Calculated properties

ThCs2At6 in Fm-3m was studied in HSE06, where its calculated minimum direct band gap equals 3.32 eV, its bandgap calculated with spin–orbit coupling (SOC) equals 2.68 eV and its calculated minimum direct band gap with spin-orbit coupling equals 2.68 eV.

Within r²SCAN, SrPoB2O6 in R-3 is found to have an in-plane (ab) hole effective mass of 3.1 m_e and a hole effective mass along the c axis of 3.9 m_e.

Within HSE06, W2TaN3 in P4/mmm is found to have a calculated E_gap of 0.0 eV.

Within r²SCAN+U, NiCs2F6 in Fm-3m is found to have a Vzz(Cs) of 0.00 ×10²¹ V/m², a Vzz(Ni) of 0.00 ×10²¹ V/m², a Vzz(F) of 21.6 ×10²¹ V/m² and a (Vxx − Vyy)/Vzz at the F site of 0.00.